Simulation summary

r2SCAN with spin–orbit coupling predicts that valence-band holes in Mg6SnO8 [Fm-3m] has a highest power factor over relaxation time (300 K) of 29 ×10¹⁰ W/(m K² s), a highest power factor over relaxation time (600 K) of 37 ×10¹⁰ W/(m K² s) and a highest power factor over relaxation time (900 K) of 40 ×10¹⁰ W/(m K² s).
r2SCAN+rVV10 predicts that LiGeTe2 [P-1] has an electron effective mass of 0.34 electron masses.